crystal  space group  case  theory  result
BaAg2SiSe2Te2  C2  -  DFT-HSE06  volume 29.6 Å³/atom
Zr8NS2  C2/m  -  DFT-r2SCAN  reflectance (450 nm) 52 %; reflectance (550 nm) 55 %; reflectance (633 nm) 55 %; reflectance (650 nm) 55 %
Pb3GeO5  P21  Cl dopant on an O site, crystallographic site 2a located at 0.12, 0.69, 0.89  DD-RSH-CAM  transition level above valence band (+1/0) 3.92 eV; transition level below conduction band (+1/0) 0.03 eV
Al5InP2As4  P3m1  -  DFT-HSE06  computed smallest direct gap 1.975 eV; hole mass (harmonic mean over directions) 0.307 m_e
TiGeO4  I-4m2  -3.6% biaxial strain in the (110) plane  HISS  lowest optical phonon at the zone centre (negative if imaginary) 190.4 cm⁻¹
CsHoZnSe3 (cesium holmium zinc selenide)  Cmcm  -  r²SCAN+rVV10  rms displacement at 298 K (Cs, a) 0.132 Å; rms displacement at 298 K (Cs, b) 0.127 Å; rms displacement at 298 K (Cs, c) 0.176 Å; rms displacement at 298 K (Ho, a) 0.088 Å; rms displacement at 298 K (Ho, b) 0.118 Å; rms displacement at 298 K (Ho, c) 0.090 Å
intermetallic ScPdNi4  F-43m  -3% uniaxial strain parallel to [110]  SevenNet-0 (machine-learned potential)  volume 12.9 Å³/atom
CuScS2(11-20)/TiPtSn(100) interface  -  -  r²SCAN+rVV10 with HSE06 band edges  valence offset (film less substrate) -0.696 eV; conduction offset (film less substrate) -0.0532 eV